Y4GaN3 [P63/mmc] by r²SCAN → minimum Y–N interatomic distance 2.38 Å, minimum Y–Ga interatomic distance 3.13 Å
GaSb3SnZn [Imm2, no. 44] by r2SCAN+rVV10 → minimum Zn–Sb interatomic distance 2.62 Å, minimum Ga–Sb interatomic distance 2.64 Å, minimum Sn–Sb interatomic distance 2.81 Å
Fe3Ga2Ir3 [Pmmm, no. 47] by r²SCAN → nearest-neighbour Fe–Fe distance 2.55 Å, minimum Ir–Ga interatomic distance 2.57 Å, minimum Fe–Ir interatomic distance 2.58 Å
Al5IrLaPt [Imm2, no. 44] by r²SCAN → minimum Ir–Al interatomic distance 2.36 Å, minimum Pt–Al interatomic distance 2.39 Å, minimum La–Pt interatomic distance 3.31 Å
CuAg2Au [P4/nmm] by r²SCAN → minimum Cu–Au interatomic distance 2.65 Å, minimum Cu–Ag interatomic distance 2.68 Å, nearest-neighbour Ag–Ag distance 2.89 Å
NiIrSi2 [Pmc21] by r²SCAN → minimum Ni–Si interatomic distance 2.30 Å, minimum Ir–Si interatomic distance 2.37 Å
Hf2Ni2P4Pd2Zr [Pm, no. 6] by r²SCAN → minimum Ni–P interatomic distance 2.27 Å, minimum Pd–P interatomic distance 2.40 Å, minimum Hf–P interatomic distance 2.51 Å, minimum Zr–P interatomic distance 2.65 Å
AuBaZn11 [C2/m, no. 12] by r²SCAN → minimum Au–Zn interatomic distance 2.57 Å, nearest-neighbour Zn–Zn distance 2.57 Å, minimum Ba–Zn interatomic distance 3.33 Å
HfPd2Sc [P4/mmm, no. 123] by r²SCAN → minimum Hf–Pd interatomic distance 2.86 Å, minimum Sc–Pd interatomic distance 2.86 Å
IrMg2Zn [Pmmn, no. 59] by r²SCAN → minimum Mg–Zn interatomic distance 2.69 Å, minimum Ir–Zn interatomic distance 2.73 Å
Hf3Fe8In [R3m] by r²SCAN → nearest-neighbour Fe–Fe distance 2.47 Å, minimum Hf–Fe interatomic distance 2.88 Å, minimum Fe–In interatomic distance 2.91 Å
Ca3Ag4Ga2 [C2/m] by r²SCAN → minimum Ag–Ga interatomic distance 2.62 Å, minimum Ca–Ag interatomic distance 3.11 Å
Cl5Cs2GeNa [Cmc2_1, no. 36] by r2SCAN+rVV10 → minimum Ge–Cl interatomic distance 2.38 Å, minimum Na–Cl interatomic distance 2.63 Å, minimum Cs–Cl interatomic distance 3.40 Å
Co3MgO6 [C2, no. 5] by r2SCAN+U → minimum Co–O interatomic distance 1.86 Å, minimum Mg–O interatomic distance 2.10 Å
AuMg5Pd4 [P4/mmm, no. 123] by r²SCAN → minimum Mg–Pd interatomic distance 2.73 Å, minimum Mg–Au interatomic distance 2.83 Å
Na2O6Sc2Tc [C2/m, no. 12] by r²SCAN → minimum Tc–O interatomic distance 2.02 Å, minimum Sc–O interatomic distance 2.09 Å, minimum Na–O interatomic distance 2.41 Å
In4RhSc5 [P4/mmm, no. 123] by r²SCAN → minimum Sc–Rh interatomic distance 2.78 Å, minimum Sc–In interatomic distance 3.13 Å
Hf3MnSc3Te2 [P-62m, no. 189] by r²SCAN → minimum Hf–Mn interatomic distance 2.63 Å, minimum Hf–Te interatomic distance 3.02 Å, minimum Sc–Mn interatomic distance 3.02 Å
Pt2Rh3Ru4 [C2/m, no. 12] by r²SCAN → minimum Ru–Rh interatomic distance 2.64 Å, minimum Ru–Pt interatomic distance 2.65 Å
Ag3Au6Ga [P21/m] by r²SCAN → minimum Au–Ga interatomic distance 2.64 Å, nearest-neighbour Au–Au distance 2.84 Å, minimum Ag–Au interatomic distance 2.85 Å
FrRhH4 [C2/c] by r²SCAN → minimum Rh–H interatomic distance 1.56 Å, minimum Fr–H interatomic distance 2.91 Å
Li(NH3)At [P21] by r2SCAN+rVV10 → minimum N–H interatomic distance 1.02 Å, minimum Li–N interatomic distance 1.99 Å, minimum Li–At interatomic distance 2.88 Å
CoP (cobalt monophosphide) [Cmc2_1, no. 36] by r²SCAN → minimum Co–P interatomic distance 2.15 Å
CaNiSi [P4/nmm] by r²SCAN → minimum Ni–Si interatomic distance 2.33 Å, minimum Ca–Ni interatomic distance 2.96 Å
Cl6CsDySr [P312, no. 149] by r2SCAN+rVV10 → minimum Dy–Cl interatomic distance 2.64 Å, minimum Sr–Cl interatomic distance 2.88 Å, minimum Cs–Cl interatomic distance 3.43 Å
Al4MnPd3 [P4/mmm, no. 123] by r²SCAN → minimum Pd–Al interatomic distance 2.63 Å, minimum Mn–Al interatomic distance 2.66 Å
As3Cr3K2 [Amm2, no. 38] by r²SCAN → minimum Cr–As interatomic distance 2.49 Å, minimum K–As interatomic distance 3.25 Å
Ca(BF4)3 [P63/m] by r²SCAN → minimum B–F interatomic distance 1.38 Å, minimum Ca–F interatomic distance 2.38 Å
InPdTe3Ti [P2_1/m, no. 11] by r2SCAN+rVV10 → minimum Pd–Te interatomic distance 2.64 Å, minimum Ti–Te interatomic distance 2.74 Å, minimum In–Te interatomic distance 3.20 Å
Na3PaS6Sc2 [C2/m, no. 12] by r²SCAN → minimum Sc–S interatomic distance 2.64 Å, minimum Pa–S interatomic distance 2.73 Å, minimum Na–S interatomic distance 2.82 Å
RhY3 [Pnma, no. 62] by r²SCAN → minimum Y–Rh interatomic distance 2.74 Å
MgNNi2Rh [P4/mmm, no. 123] by r²SCAN → minimum Ni–N interatomic distance 1.88 Å, minimum Rh–N interatomic distance 2.04 Å, minimum Mg–Rh interatomic distance 2.66 Å